{"formula": "cubic perovskite cesium cadmium fluoride", "sg": "#221", "xc": "PET-MAD-S 1.6 (machine-learned potential)", "volume of the unit cell [Å³]": 89.47, "number of atoms in the cell": 5, "volume per atom [Å³]": 17.89}
{"formula": "BaGe₅", "sg": "#191", "xc": "DFT (PBEsol)", "conventional cell volume (Z = 1) [Å³]": 132.1}
{"formula": "Hf₂V₄Cu₃C₃", "sg": "#15", "xc": "r2SCAN meta-GGA", "unit cell volume [Å³]": 586.1, "number of formula units Z": 4}
{"formula": "Ga2PSb", "sg": "Pmn21", "xc": "DFT (PBEsol)", "cell volume V [Å³]": 191.6, "number of formula units Z": 2}
{"formula": "Ni₈N", "sg": "#225", "xc": "MACE-MPA-0 (machine-learned potential)", "cell volume [Å³]": 373.0, "number of formula units Z": 4}
{"formula": "Ag2OF", "sg": "Pbam", "xc": "r2SCAN meta-GGA", "volume of the unit cell (Z = 4) [Å³]": 223.4}
{"formula": "CoNi₈Cu₂", "sg": "#12", "xc": "r2SCAN meta-GGA", "unit cell volume (22 atoms) [Å³]": 235.2}
{"formula": "Cs₂RbAlF₆", "sg": "#225", "xc": "vdW-DF", "unit cell volume (Z = 4) [Å³]": 785.5}